amorphous 93.6HfO₂·6.4La₂O₃ / r2SCAN+rVV10 (remark: a learned potential made the glass) / dens.: 9.02 g/cm^3
orthorhombic ScWB₃ (Cmcm, no. 63) / r2SCAN / principal EFG component Vzz at the Sc site: 1.01 ×10²¹ V/m² / η of the EFG at Sc: 0.48 / abs(CQ) for Sc: 5.37 MHz / highest nuclear quadrupole resonance frequency of scandium: 1.12 MHz / principal EFG component Vzz at the W site: 18.3 ×10²¹ V/m² / η of the EFG at W: 0.95
α-Ga₂O₃ (0001)/TiOs interface / r2SCAN with HSE06 band edges (remark: this method failed its lab check) / n-SBH: 0.04 eV / p-SBH: 4.58 eV
F-43m AlAs(100) on P42/mnm MgF2(100) / r2SCAN+rVV10 with HSE06 band edges / valence band step from MgF₂ to AlAs: 6.18 eV / conduction band step from MgF₂ to AlAs: -1.47 eV
Na2Ge(OH)6 (P-3) / r2SCAN+rVV10 (remark: without LO-TO splitting) / ω_max(Γ): 3663 cm^-1
ScMgHf2 (P4mm) / r2SCAN / N(EF): 0.72 per eV per atom
In2B2Al3As7 (R3m), -2% biaxial strain in the (0001) plane / LDA / elastic strain energy: 8.501 meV atom⁻¹ / mean biaxial stress (tension positive): -3.215 GPa
tetragonal La₂MgAu₄Ge₃ (P-4m2, no. 115) / r2SCAN / elastic stiffness constant C11: 151 GPa / elastic stiffness constant C12: 49.3 GPa / elastic stiffness constant C13: 77.9 GPa / elastic stiffness constant C33: 129 GPa / elastic stiffness constant C44: 43.6 GPa / elastic stiffness constant C66: 36.3 GPa
triclinic C₁₃H₁₄Br₂ (P-1, no. 2) / r2SCAN+rVV10 / volume per atom: 10.4 Å3/atom
monoclinic Mg₅Pd₂Ga₅ (C2/m, no. 12) / r2SCAN / Im ε_inter at ħω = 0.5 eV: 76 / Im ε_inter at ħω = 0.75 eV: 62 / Im ε_inter at ħω = 1 eV: 51 / Im ε_inter at ħω = 1.25 eV: 43 / Im ε_inter at ħω = 1.5 eV: 31 / Im ε_inter at ħω = 2 eV: 21
triclinic C₁₆H₃₀Al₂N₂O₂ (P-1, no. 2) / r2SCAN+rVV10 / DOS effective mass md* of the conduction band: 3.8 m_e / effective density of states in the conduction band at 300 K: 1.9e+20 per cm³ / energy difference between the first and second conduction bands: 0.13 eV / hole eff. mass: 5.0 m_e / m*_DOS,h: 4.6 m_e / effective density of states in the valence band at 300 K: 2.5e+20 per cm³
amorphous P5Te52Se43 / r2SCAN+rVV10 (remark: a learned potential made the glass) / harmonic specific heat at 100 K: 0.192 J/g·K / harmonic specific heat at 150 K: 0.216 J/g·K / harmonic specific heat at 200 K: 0.227 J/g·K / harmonic specific heat at 250 K: 0.233 J/g·K / harmonic specific heat at 300 K: 0.236 J/g·K / harmonic specific heat at 400 K: 0.240 J/g·K
orthorhombic CsOH (Pnma, no. 62), S dopant on an O site / HSE06 / (2+/0) thermodynamic transition level above the valence band edge: 1.48 eV / (2+/0) thermodynamic transition level below the conduction band edge: 3.95 eV
AlSbO4 (Cmmm) / r2SCAN / frequency of the highest polar LO mode: 842 cm^-1
orthorhombic Ti₃Pt₅ (Ibam, no. 72) / r2SCAN / calculated VBM–CBM gap: 0.00 eV
I-42d ZnSiAs2(100) on I-42d MgGeP2(100), fit 2 / r2SCAN+rVV10 with HSE06 band edges (remark: not checked against measurements) / valence band step from MgGeP₂ to ZnSiAs₂: 0.74 eV / conduction band step from MgGeP₂ to ZnSiAs₂: 0.35 eV